{"compound": "Au17 La2", "space_group": "R3̄m, No. 166", "method": "r2SCAN", "g(EF) [per eV per atom]": 0.40}
{"compound": "Cl9 K3 Mn2 Sn1", "space_group": "P3̄m1, No. 164", "method": "r2SCAN+U+rVV10 shifted to the HSE06 gap", "n(E ⊥ c) at 589 nm": 1.86, "index of refraction for c-polarized light (589 nm)": 1.89}
{"compound": "Ge2 Ni3", "space_group": "R3̄m, No. 166", "method": "r2SCAN", "modulus of elasticity in shear [GPa]": 74, "E [GPa]": 192}
{"compound": "In2 O7 Ti2", "space_group": "C2/m, No. 12", "method": "N12", "average high-frequency dielectric constant": 4.455, "direction-averaged n(0)": 2.111}